First-principles data

Rh2PdIn3 [P4/mmm] by r2SCAN → optical reflectivity R at 450 nm 41 %, optical reflectivity R at 550 nm 43 %, optical reflectivity R at 633 nm 50 %, optical reflectivity R at 650 nm 51 %